Computed values

formula	symmetry	method	visible light transmittance of a 10 nm metal film (DMFT) [%]	E_g from paramagnetic DMFT optics [eV]	DMFT optical spectral weight below 0.5 eV relative to band theory [%]	absorption coefficient at a wavelength of 5000 nm from dynamical mean-field theory [per μm]	reflectivity at 5000 nm (DMFT) [%]	solar absorptance α_s of a planar surface (DMFT) [%]
Fe3InGe2	P6/mmm	r²SCAN+DMFT at 600 K with a fixed double counting	28	0.0	68	28.1	82	47.1